First-principles data

Li3LaSb2 in P-3m1 / PET-OMat-S (machine-learned potential) / cell volume: 139.2 Å³ / number of atoms in the cell: 6
YbB12 in Fm-3m / PET-OMat-S (machine-learned potential) / cell volume: 413.8 Å³ / number of atoms in the cell: 52
rock-salt InAs in Fm-3m / revPBE / cell volume: 198.0 Å³ / number of formula units Z: 4
Ga₂Al₃O₈ in C2/m, no. 12 / r2SCAN / cell volume: 253.0 Å³ / number of atoms in the cell: 26
Sn₄Ge₁₀SiC in Pm, no. 6 / PBEsol / cell volume (Z = 1): 377.8 Å³
CsNaSnSi5As6 in P21/m / r2SCAN / cell volume: 806.1 Å³ / number of atoms in the cell: 28
SrMg2Hg2 in I4/mmm / MS-PBEl / cell volume (Z = 2): 268.3 Å³
L12 lanthanum tristannide in Pm3̄m, no. 221 / MACE-MPA-0 (machine-learned potential) / cell volume (4 atoms): 110.6 Å³
cubic perovskite CaSnO3 in Pm-3m / HSE06 / cell volume: 64.62 Å³ / number of atoms in the cell: 5 / volume per atom: 12.92 Å³
NbW₄ in I4/m, no. 87 / r2SCAN / cell volume (Z = 2): 162.6 Å³ / volume per atom: 16.26 Å³
AgPS₃ in C2/m, no. 12 / r2SCAN+D4 / cell volume: 423.6 Å³ / number of formula units Z: 4
PuVO₄ in I4₁/amd, no. 141 / r2SCAN / cell volume: 342.0 Å³ / number of atoms in the cell: 24
MgZr3N4 in I4/mmm / MACE-MPA-0 (machine-learned potential) / cell volume: 188.9 Å³ / number of atoms in the cell: 16
Mg in Im-3m / PBEsol / cell volume: 44.92 Å³ / number of atoms in the cell: 2
Ag3CuI3Br in R3m / r2SCAN+rVV10 / cell volume (hexagonal axes, Z = 3): 748.8 Å³ / volume per atom: 31.20 Å³
Mg₃Au₄Zn₇ in C2/m, no. 12 / r2SCAN / cell volume: 458.4 Å³ / number of formula units Z: 2 / volume per atom: 16.37 Å³
sphalerite-type copper monofluoride / PBE / cell volume: 116.9 Å³ / number of atoms in the cell: 8
VO(AsO4) in P21/c / r2SCAN+rVV10 / cell volume (Z = 8): 728.0 Å³
α-trizinc diphosphide / vdW-DF3-opt2 / cell volume (40 atoms): 739.2 Å³
C₆H₈Cl₂N₂Pd in P2/c, no. 13 / rVV10 / cell volume: 428.9 Å³ / number of atoms in the cell: 38
CsLiBe2Cl6 in P1 / r2SCAN+rVV10 / cell volume: 232.4 Å³ / number of atoms in the cell: 10
Cs4Br2IClF4 in Amm2 / PBEsol / cell volume (24 atoms): 731.1 Å³
Ba₄Sr₄Cu₃AgSb₄ in P4̄3m, no. 215 / PBEsol / cell volume (16 atoms): 503.8 Å³
NaTaO₃ (sodium metatantalate) in R3̄, no. 148 / SevenNet-l3i5 (machine-learned potential) / cell volume (hexagonal axes, Z = 6): 400.2 Å³